DFT results

Task: estimate the PET-MAD-S 1.6 (machine-learned potential) result for Ta2WN3 [P-6m2].
Answer: lowest optical phonon at the zone centre (negative if imaginary) 105.2 cm⁻¹

Q: What does PET-OMat-S (machine-learned potential) give for AlB2N2P [P3m1, #156]?
A: The lowest optical phonon at the zone centre (negative if imaginary) is 130.8 cm⁻¹.

Q: What does EAM (force field) give for Al2Ta3W3 [R32, #155]?
A: The lowest optical phonon at the zone centre (negative if imaginary) is 85.01 cm⁻¹.

Q: What does PET-OMat-S (machine-learned potential) give for CdPd [P-6m2, #187]?
A: The lowest optical phonon at the zone centre (negative if imaginary) is 96.56 cm⁻¹.

Task: estimate the DFT-PBEsol result for dolomite CaMgC2O6 [R-3].
Answer: lowest optical phonon at the zone centre (negative if imaginary) 151.2 cm⁻¹, mean lattice thermal conductivity at 300 K 6.938 W/(m K), lattice thermal conductivity across the c axis at 300 K 7.378 W/(m K), lattice thermal conductivity along the c axis at 300 K 6.060 W/(m K) and mean lattice thermal conductivity at 300 K with a single isotope of each element 6.986 W/(m K)
In the lab, it shows a thermal conductivity of 5.3 W/(m K) (dolomite, 293 K), a thermal conductivity of 4.7 W/(m K) (dolomite, single crystal, in the basal plane, 298 K) and a thermal conductivity of 4.3 W/(m K) (dolomite, single crystal, along c, 298 K).

Task: estimate the PET-OMat-S (machine-learned potential) result for C2HfNb [P4/mmm, #123].
Answer: lowest optical phonon at the zone centre (negative if imaginary) 185.2 cm⁻¹

Task: estimate the SevenNet-0 (machine-learned potential) result for Zn5HgSe6 [P3m1].
Answer: lowest optical phonon at the zone centre (negative if imaginary) 22.06 cm⁻¹

Task: estimate the Tersoff (force field) result for wurtzite OZn [P63mc, #186] (+3% biaxial strain in the (0001) plane, other dimensions held).
Answer: lowest optical phonon at the zone centre (negative if imaginary) 157.7 cm⁻¹

Task: estimate the EAM (force field) result for hcp Fe (-3% uniaxial strain along [11-20]).
Answer: lowest optical phonon at the zone centre (negative if imaginary) 78.17 cm⁻¹

Q: What does PET-MAD-S 1.6 (machine-learned potential) give for W4Al2CN [P-3m1]?
A: The lowest optical phonon at the zone centre (negative if imaginary) is 50.31 cm⁻¹.

Q: What does SevenNet-0 (machine-learned potential) give for AuNi2Si [Fm-3m, #225]?
A: The lowest optical phonon at the zone centre (negative if imaginary) is 107.7 cm⁻¹.

Task: estimate the DFT (LDA) result for fluorite-type H2La (+2% biaxial strain in the (001) plane).
Answer: lowest optical phonon at the zone centre (negative if imaginary) 837.6 cm⁻¹

Task: estimate the DFT-PBEsol result for ordered Sc0.25Al0.75N [P3m1, #156].
Answer: lowest optical phonon at the zone centre (negative if imaginary) 119.4 cm⁻¹, mean lattice thermal conductivity at 300 K 91.56 W/(m K), lattice thermal conductivity across the c axis at 300 K 115.5 W/(m K), lattice thermal conductivity along the c axis at 300 K 43.63 W/(m K) and mean lattice thermal conductivity at 300 K with a single isotope of each element 91.63 W/(m K)

Task: estimate the DFT-PBEsol result for CMoSiTi [P63mc, #186].
Answer: lowest optical phonon at the zone centre (negative if imaginary) 110.7 cm⁻¹, resistivity from phonons at 300 K (in the basal plane) 29.91 μΩ cm, resistivity from phonons at 300 K (along c) 26.25 μΩ cm, electron-phonon coupling constant λ 0.422 and electrons' mean free path at 300 K 6.018 nm

Q: What does DFT-PBEsol give for Mo3Ti [P2/m, #10]?
A: The lowest optical phonon at the zone centre (negative if imaginary) is 185.7 cm⁻¹, the electron-phonon coupling constant λ is 0.443 and the electrons' mean free path at 300 K is 8.271 nm.

Q: What does PET-OMAD-S (machine-learned potential) give for ordered Si0.5Ge0.25Sn0.25 [Pmm2, #25]?
A: The lowest optical phonon at the zone centre (negative if imaginary) is 69.67 cm⁻¹.